Computed values

| crystal | space group | method | D_calc [g/cm^3] | formation energy with respect to competing phases [meV atom⁻¹] | cohesion energy [eV atom⁻¹] | density of states at the Fermi level [per eV per atom] |
|---|---|---|---|---|---|---|
| W4IrC3 | P-6m2 | r²SCAN | 17.24 | 37 | 7.90 | 0.20 |